Simulation summary

At the HSE06 level, the point defect Hf_Al in a-Al40O60 (average over sites) (remark: this method failed its lab check; a learned potential made the glass) shows a (0/+1) donor level above the valence band of 5.02 eV, a (0/+1) donor level below the conduction band of 0.44 eV, a (-1/0) acceptor level above the valence band of 4.79 eV, a (-1/0) acceptor level below the conduction band of 0.67 eV, a (-1/+1) transition level above the valence band of 4.91 eV and a (-1/+1) transition level below the conduction band of 0.56 eV. At the HSE06 level, interstitial Al in AlSb (space group F-43m) shows a (0/+1) donor level above the valence band of 1.73 eV and a (0/+1) donor level below the conduction band of 0.04 eV. At the HSE06 level, the point defect v_As in tetragonal B2AsP (space group P-4m2, #115) (remark: further charges may be stable) shows a (0/+1) donor level above the valence band of 0.92 eV, a (0/+1) donor level below the conduction band of 0.88 eV, a (-1/0) acceptor level above the valence band of 1.68 eV and a (-1/0) acceptor level below the conduction band of 0.13 eV. According to r2SCAN with HSE06 band edges, the point defect v_Mg in tilasite (CaMg(AsO4)F) has a (-2/-1) double acceptor level above the valence band of 2.26 eV and a (-2/-1) double acceptor level below the conduction band of 4.06 eV. According to r²SCAN, the (v_N + H_i) complex in 2H-aluminum nitride has a (-1/0) acceptor level above the valence band of 4.14 eV and a (-2/-1) double acceptor level above the valence band of 4.77 eV. At the HSE06 level, the point defect La_Sr in double perovskite Sr2ScTaO6 (space group P21/c, #14) (remark: further charges may be stable) shows a (0/+1) donor level above the valence band of 5.09 eV and a (0/+1) donor level below the conduction band of 0.00 eV. According to r2SCAN with HSE06 band edges, the point defect Ge_i in orthorhombic copper germanium sulfide (space group Imm2, #44) (remark: further charges may be stable) has a (0/+2) transition level above the valence band of 0.21 eV and a (0/+2) transition level below the conduction band of 0.44 eV. At the r2SCAN with HSE06 band edges level, Nd on Ba's site in Ba6SnNb4O18 (space group R-3m) (site 6c at 0 0 0.09) (remark: further charges may be stable; 4f levels left out) shows a (0/+1) donor level above the valence band of 3.98 eV and a (0/+1) donor level below the conduction band of 0.79 eV. At the r2SCAN with HSE06 band edges level, interstitial Y in hexagonal Y2O2S (space group P-3m1) shows a (+2/+3) triple donor level above the valence band of 2.44 eV, a (+2/+3) triple donor level below the conduction band of 1.70 eV, a (+1/+2) double donor level above the valence band of 2.71 eV, a (+1/+2) double donor level below the conduction band of 1.43 eV, a (0/+1) donor level above the valence band of 3.71 eV and a (0/+1) donor level below the conduction band of 0.43 eV. At the HSE06 level, the point defect Cd_Sn in orthorhombic Cs2CdSn3Se8 (space group P212121, #19) (Wyckoff position 4a (0.23, 0.43, 0.98)) (remark: further charges may be stable) shows a (0/+2) transition level above the valence band of 0.62 eV, a (0/+2) transition level below the conduction band of 1.40 eV, a (-2/0) transition level above the valence band of 1.36 eV and a (-2/0) transition level below the conduction band of 0.66 eV. At the HSE06 level, the point defect Er_Li in cubic K2LiGaF6 (space group Fm-3m, #225) (remark: further charges may be stable; 4f levels left out) shows a (0/+2) transition level above the valence band of 7.42 eV and a (0/+2) transition level below the conduction band of 1.61 eV. At the r2SCAN with HSE06 band edges level, P vacancy in Ca3AlP3 (space group Pnma) (site 4c at 0.24 0.25 0.63) (remark: further charges may be stable) shows a (+2/+3) triple donor level above the valence band of 0.27 eV, a (+2/+3) triple donor level below the conduction band of 1.29 eV, a (+1/+2) double donor level above the valence band of 0.54 eV, a (+1/+2) double donor level below the conduction band of 1.02 eV, a (0/+1) donor level above the valence band of 1.54 eV and a (0/+1) donor level below the conduction band of 0.02 eV. At the HSE06 level, the point defect S_Cl in tetragonal ErBi2O4Cl (space group P4/mmm, #123) (remark: 4f levels left out) shows a (-1/0) acceptor level above the valence band of 1.05 eV and a (-1/0) acceptor level below the conduction band of 1.40 eV. At the HSE06 level, F on S's site in Cu2Ga2Se3S (space group C2) shows a (-1/+1) transition level above the valence band of 1.12 eV and a (-1/+1) transition level below the conduction band of 0.42 eV. According to r2SCAN with HSE06 band edges, the point defect Co_Ba in orthorhombic Ba4B2ON4 (space group Cmce, #64) (frac. coords [0, 0.19, 0.31], Wyckoff symbol 8f) has a (-2/-1) double acceptor level above the valence band of 3.12 eV, a (-2/-1) double acceptor level below the conduction band of 0.88 eV and a (-3/-2) triple acceptor level above the valence band of 3.95 eV. According to r2SCAN+rVV10 with HSE06 band edges, the point defect Th_i in beta-thorium tetrachloride (remark: From another starting structure this defect rearranged the whole cell, so a lower form exists, its energies are upper limits, and its levels may be wrong) has a (+3/+4) transition level above the valence band of 2.47 eV, a (+3/+4) transition level below the conduction band of 2.85 eV, a (+2/+3) triple donor level above the valence band of 2.97 eV, a (+2/+3) triple donor level below the conduction band of 2.34 eV, a (+1/+2) double donor level above the valence band of 3.82 eV and a (+1/+2) double donor level below the conduction band of 1.50 eV. At the HSE06 level, interstitial H in BaB2Se4 (space group Cc) shows a (-1/+1) transition level above the valence band of 1.07 eV and a (-1/+1) transition level below the conduction band of 1.86 eV. According to r2SCAN with HSE06 band edges, the point defect H_i in reidite (zirconium silicate) (space group I41/a, #88) has a (-1/+1) transition level above the valence band of 4.62 eV and a (-1/+1) transition level below the conduction band of 1.36 eV. According to HSE06, the point defect P_S in orthorhombic Ba2TiS4 (space group Pnma, #62) (on the 4c site with fractional coordinates (0.19, 0.25, 0.4)) has a (+2/+3) triple donor level above the valence band of 0.88 eV, a (+2/+3) triple donor level below the conduction band of 2.07 eV, a (+1/+2) double donor level above the valence band of 1.00 eV, a (+1/+2) double donor level below the conduction band of 1.96 eV, a (-1/+1) transition level above the valence band of 1.47 eV and a (-1/+1) transition level below the conduction band of 1.48 eV. At the HSE06 level, the point defect C_P in cubic Ag3Sn2Si3P6 (space group I-43m, #217) shows a (-1/0) acceptor level above the valence band of 0.02 eV and a (-1/0) acceptor level below the conduction band of 0.49 eV. According to HSE06, the point defect Tl_Hf in a-Hf33.33O66.67 (average over sites) (remark: this method failed its lab check; a learned potential made the glass) has a (-2/-1) double acceptor level above the valence band of 3.99 eV, a (-2/-1) double acceptor level below the conduction band of 1.63 eV, a (-3/-2) triple acceptor level above the valence band of 2.91 eV, a (-3/-2) triple acceptor level below the conduction band of 2.70 eV, a (-3/-1) transition level above the valence band of 3.45 eV and a (-3/-1) transition level below the conduction band of 2.17 eV. At the r2SCAN with HSE06 band edges level, the point defect H_i in tetragonal potassium borohydride (space group P42/nmc, #137) shows a (0/+1) donor level above the valence band of 4.07 eV, a (0/+1) donor level below the conduction band of 3.33 eV, a (-1/0) acceptor level above the valence band of 4.43 eV and a (-1/0) acceptor level below the conduction band of 2.97 eV. At the HSE06 level, the point defect Zr_In in tetragonal MgIn2SnAs4 (space group I-42m, #121) shows a (0/+1) donor level above the valence band of 0.92 eV and a (0/+1) donor level below the conduction band of 0.00 eV. At the HSE06 level, the (Li_Ga + P_N) complex in wurtzite gallium nitride (space group P63mc, #186) (remark: Li_Ga–P_N(+2) can rearrange into a lower defect; Li_Ga–P_N can rearrange into a lower defect) shows a (-1/+2) transition level above the valence band of 1.34 eV and a (-1/+2) transition level below the conduction band of 1.86 eV.